First-principles data

Hf2BN (Cmcm)
functional: the Boltzmann equation for a metal (r²SCAN, scaled by Ziman's formula, with PBEsol's spin-orbit correction)
phonon-limited electrical resistivity at 77 K from the Ziman formula: 3.34 μΩ·cm

Sc2HfN3 (P-3m1)
functional: the Boltzmann equation for a metal (r²SCAN, scaled by Ziman's formula, with PBEsol's spin-orbit correction)
phonon-limited electrical resistivity at 77 K from the Ziman formula: 0.77 μΩ·cm